Ni2Pd4Cu3Al3 (P3m1) was studied in r²SCAN, where its electronic DOS in a window of about ±0.4 eV centered on the Fermi energy equals 0.481 states/eV per atom.
Within HSE06, Hf_Ca (next to 4 As and 6 Pt) in orthorhombic CaPtAs (Pmc2_1, orthorhombic) (1 in 8) (remark: doubtful: it includes the strain energy of another functional's geometry) is found to have an energy of substitution of 1.22 eV.